DFT results

compound, space group, functional, unit cell volume (hexagonal axes) [Å³], number of atoms in the cell
hafnium niobium nitride (Hf2NbN2), No. 166, PET-MAD-S 1.6 (machine-learned potential), 202.1, 15